DFT (r2SCAN) predicts that Fe₂Pd₃Au₃ [Pmmm, no. 47] has an ωp of 3.04 eV, a root-mean-square Fermi velocity of 3.86 ×10⁵ m/s, a bulk resistivity × electron mean free path of 22.9 ×10⁻¹⁶ Ω m², a lowest Drude plasma frequency of 2.15 eV, a largest principal plasma frequency of 3.50 eV and a resistivity scaling figure of merit ρλ for the best axis of 16.8 ×10⁻¹⁶ Ω m².

r2SCAN with HSE06 band edges predicts that a P vacancy in marcasite-type iron diphosphide has an E(2+/3+) - E_VBM of 0.30 eV, an E_CBM - E(2+/3+) of 1.27 eV, an E(+/2+) - E_VBM of 0.65 eV, an E_CBM - E(+/2+) of 0.92 eV, an E(0/+) - E_VBM of 0.88 eV and an E_CBM - E(0/+) of 0.69 eV.